First-principles data

lithium sodalite (Li₄Al₃Si₃O₁₂Cl) | DFT-r2SCAN | formation energy -2.95 eV/atom